Computed values

* Sr2ScAg3Sn4 [P-4m2]: r²SCAN ρ × λ (worst axis) 219 ×10⁻¹⁶ Ω m²
* Au6 Ca5 Sr1 [Cmmm]: r²SCAN ρ × λ (worst axis) 10.9 ×10⁻¹⁶ Ω m²
* Ba1 Cu1 Ge1 Si2 Sr1 [Fmmm]: r²SCAN ρ × λ (worst axis) 136 ×10⁻¹⁶ Ω m²
* As1 Sc4 Se2 Sn1 [P2/m]: r²SCAN ρ × λ (worst axis) 23.9 ×10⁻¹⁶ Ω m²
* Nb3 P1 [I-4]: r²SCAN ρ × λ (worst axis) 32.5 ×10⁻¹⁶ Ω m²
* Sc2Cu2Al [P4/mbm]: r²SCAN ρ × λ (worst axis) 18.3 ×10⁻¹⁶ Ω m²
* Al3 La1 Pd1 [I-4m2]: r²SCAN ρ × λ (worst axis) 16.4 ×10⁻¹⁶ Ω m²
* Cu4 V1 Zn5 [P4/mmm]: r²SCAN ρ × λ (worst axis) 23.1 ×10⁻¹⁶ Ω m²
* Ge1 S4 V2 [C2/m]: r²SCAN ρ × λ (worst axis) 329 ×10⁻¹⁶ Ω m²
* In1 Rh1 Sn3 [C2/m]: r²SCAN ρ × λ (worst axis) 22.5 ×10⁻¹⁶ Ω m²
* Y4SiSbTe2 [P2/m]: r²SCAN+rVV10 ρ × λ (worst axis) 31.1 ×10⁻¹⁶ Ω m²
* Mg1 Y2 Zn16 [R3m]: r²SCAN ρ × λ (worst axis) 20.8 ×10⁻¹⁶ Ω m²